Calculated properties

| Crystal | Space group | Theory | As 4s orbital occupancy per atom | Occupied As 4s band center relative to the Fermi level [eV] | As 4p orbital occupancy per atom | Occupied As 4p band center relative to the Fermi level [eV] |
|---|---|---|---|---|---|---|
| Pd14SbAs | Amm2 | DFT (r2SCAN) | 1.7 | -11.62 | 3.2 | -4.93 |